* sodium actinium plutonium selenide Na3Ac2PuSe6 (No. 12): r2SCAN+rVV10 electron mass (along b) 10 m_e, electron mass (at 5° from a) 33 m_e, electron mass (at 5° from the normal to the ab plane) 45 m_e
* monoclinic zirconium dioxide (No. 14), Sc_Zr–Ca_Zr center: PBE0 (remark: the host may rearrange around Ca_Zr–Sc_Zr(0); the host may rearrange around Ca_Zr–Sc_Zr(-1)) transition level above valence band (0/-1) 1.37 eV
* melt-quenched amorphous In2O3-HfO2-ZnO (41.8 mol% HfO2 and 9 mol% ZnO, balance In2O3): r2SCAN+rVV10 (remark: a learned potential made the glass) harmonic heat capacity (500 K) 0.381 J/(g K), harmonic heat capacity (600 K) 0.391 J/(g K)
* gold aluminum telluride AuAlTe2 (No. 72): r2SCAN+rVV10 band centre from the valence band top (filled shells, Te 5p) -2.79 eV
* tantalum iron boride TaFe2B2 (No. 65): r2SCAN+rVV10 shear modulus 170 GPa, Young's modulus 410 GPa
* manganese iron tungsten oxide Mn2FeWO6 (No. 1): r2SCAN+U mean phonon frequency (Mn) 185 cm-1, mean phonon frequency (Fe) 195 cm-1, mean phonon frequency (W) 181 cm-1, mean phonon frequency (O) 424 cm-1
* Ti-Rh-Al compound TiRh2Al8 (No. 71): r²SCAN formation energy -0.63 eV per atom
* C12H12FeO6 (No. 14): r2SCAN+rVV10 energy above hull 169 meV/atom, cohesive energy 5.07 eV/atom, density 1.78 g/cm³
* C20H28CoN4O12 (No. 2): r2SCAN+rVV10 nearest neighbours (H–O) 0.97 Å, nearest neighbours (N–H) 1.01 Å, nearest neighbours (H–C) 1.08 Å, nearest neighbours (C–O) 1.24 Å, nearest neighbours (N–C) 1.33 Å, nearest neighbours (C–C) 1.38 Å
* In-Ga compound In8Ga3 (No. 12): r²SCAN formation energy 0.05 eV per atom
* KTi(SO4)2·H2O (P21/m): HSE theoretical least direct gap 3.26 eV
* Sr-Ir-Sn compound Sr2IrSn8 (No. 123): r²SCAN colour CIELAB (L*) 86, colour CIELAB (a*) 1, colour CIELAB (b*) 4, colour CIELAB (C*) 4
* rubidium manganese oxide RbMnO2 (No. 2), (010) surface, top layer Rb, then Rb and 3 O: r2SCAN+U tensile surface stress averaged over directions 0.2 N/m
* Ca4PBr5 (No. 12): r2SCAN+rVV10 bulk over shear modulus 1.62, longitudinal sound speed 3.83 km/s, transverse sound speed 2.23 km/s, mean sound speed 2.47 km/s, Debye temperature 237 K, minimum lattice thermal conductivity 0.48 W/(m K)
* ordered InBr0.6I0.4 (No. 12): GGA-PBEsol hole mass (harmonic mean over directions) 0.262 m_e, shear modulus (Hill average) 4.37 GPa, Young's modulus (Hill average) 11.99 GPa, highest zone-centre vibration of the computed cell 94.21 cm⁻¹, Poisson's ratio (Hill average) 0.370, longitudinal speed of sound in a polycrystal 2.077 km/s
* Mg4SSe2Te (No. 115), [110] axis strained uniaxially by +0.8%: r²SCAN lowest optical phonon at the zone centre (negative if imaginary) 54.65 cm⁻¹, mean electronic relative permittivity 4.378, long-wavelength refractive index (mean over directions) 2.092
* NaBe4SbO7 (P63mc), (10-10) surface, ending in half a plane of O over NaBeSbO: r²SCAN filled surface states above valence top 1.57 eV, empty surface states below conduction bottom 0.76 eV, tensile surface stress averaged over directions 0.8 N/m
* silver indium tungstate (No. 13), V_O, 4g site at (0.15, 0.13, 0.62): DD-RSH-CAM transition level above valence band (+2/+1) 2.39 eV, transition level below conduction band (+2/+1) 2.32 eV
* copper aluminum telluride CuAl5Te8 (No. 5): r2SCAN+rVV10 mean Bader charge (Cu) 0.21 e, mean Bader charge (Al) 1.97 e, mean Bader charge (Te) -1.26 e
* Ti2CSb (No. 194): SCAN density of states within about 0.2 eV of the Fermi level 0.640 states/eV per atom
* Er3Pd8Sb4 (Fm-3m), (110) surface: r²SCAN surface energy 1.13 J/m²
* ordered AlAs0.2Sb0.8 (No. 82), under 1 GPa pressure: r²SCAN (remark: without LO-TO splitting) highest zone-center phonon frequency 337 cm⁻¹
* lithium cobalt chloride Li5CoCl8 (No. 65): r2SCAN+U mean electron effective mass 5.20 electron masses
* Ca3As2P (P-62m), at 600 K: r2SCAN+rVV10 frequency below which heat is carried in 100 nm grains (50%) 69 cm-1, frequency below which heat is carried in 100 nm grains (90%) 178 cm-1